We ran DFT-r2SCAN on tetragonal Zn2Al2Sn intermetallic [I4/mmm] and found that its nearest neighbours (Zn–Zn) is 2.43 Å, its nearest neighbours (Zn–Al) is 2.61 Å and its nearest neighbours (Zn–Sn) is 3.09 Å.

We ran DFT-r2SCAN on Cu3Zn4 [P63/m] and found that its nearest neighbours (Cu–Zn) is 2.57 Å and its nearest neighbours (Zn–Zn) is 2.60 Å.

When hexagonal BaAg4In6 intermetallic [P-6m2] is calculated with DFT-r2SCAN, the nearest neighbours (Ag–In) is 2.83 Å and the nearest neighbours (Ba–In) is 3.65 Å.

When monoclinic calcium copper iridium oxide Ca2CuIrO6 [C2/m] is calculated with DFT-r2SCAN, the nearest neighbours (Ir–O) is 1.91 Å, the nearest neighbours (Cu–O) is 1.94 Å and the nearest neighbours (Ca–O) is 2.26 Å.

When orthorhombic Nb2MnRh5 intermetallic [Pbam] is calculated with DFT-r2SCAN, the nearest neighbours (Mn–Rh) is 2.63 Å and the nearest neighbours (Nb–Rh) is 2.66 Å.

When cubic radium ytterbium tantalum oxide Ra2YbTaO6 [Fm-3m] is calculated with DFT-r2SCAN, the nearest neighbours (Ta–O) is 2.01 Å, the nearest neighbours (Yb–O) is 2.24 Å and the nearest neighbours (Ra–O) is 3.00 Å.

We ran r2SCAN+U on triclinic SrCo2SbF8 [P-1] and found that its nearest neighbours (Co–F) is 2.08 Å, its nearest neighbours (Sb–F) is 2.24 Å and its nearest neighbours (Sr–F) is 2.45 Å.

When tetragonal hafnium bismuth antimonide Hf2BiSb [P4mm] is calculated with DFT-r2SCAN, the nearest neighbours (Hf–Sb) is 2.92 Å and the nearest neighbours (Hf–Bi) is 2.99 Å.

When tetragonal zinc gold bromide ZnAu2Br4 [I-42m] is calculated with r2SCAN+rVV10, the nearest neighbours (Zn–Br) is 2.42 Å and the nearest neighbours (Au–Br) is 2.66 Å.

When orthorhombic Mg2Ir2Zn intermetallic [Immm] is calculated with DFT-r2SCAN, the nearest neighbours (Ir–Ir) is 2.47 Å, the nearest neighbours (Ir–Zn) is 2.50 Å and the nearest neighbours (Mg–Ir) is 2.75 Å.

When orthorhombic Pt5GaAl2 intermetallic [Pbam] is calculated with DFT-r2SCAN, the nearest neighbours (Pt–Ga) is 2.55 Å and the nearest neighbours (Pt–Al) is 2.60 Å.

We ran DFT-r2SCAN on cubic francium silver gallium fluoride Fr2AgGaF6 [Fm-3m] and found that its nearest neighbours (Ga–F) is 1.92 Å, its nearest neighbours (Ag–F) is 2.54 Å and its nearest neighbours (Fr–F) is 3.16 Å.

When NaLa2AgSe4 [P2/m] is calculated with r2SCAN+rVV10, the nearest neighbours (Ag–Se) is 2.96 Å, the nearest neighbours (La–Se) is 2.99 Å and the nearest neighbours (Na–Se) is 2.99 Å.

When orthorhombic Ni5CuIn2 intermetallic [Pbam] is calculated with DFT-r2SCAN, the nearest neighbours (Ni–Cu) is 2.60 Å, the nearest neighbours (Ni–In) is 2.60 Å and the nearest neighbours (Ni–Ni) is 2.60 Å.

When Ba3Fe2PtO9 [P63mc] is calculated with DFT-r2SCAN, the nearest neighbours (Fe–O) is 1.81 Å, the nearest neighbours (Pt–O) is 1.99 Å and the nearest neighbours (Ba–O) is 2.84 Å.

We ran DFT-r2SCAN on orthorhombic Sc2Mg3Cu2 intermetallic [Cmmm] and found that its nearest neighbours (Cu–Cu) is 2.54 Å, its nearest neighbours (Mg–Cu) is 2.66 Å, its nearest neighbours (Sc–Cu) is 2.70 Å and its nearest neighbours (Mg–Mg) is 3.13 Å.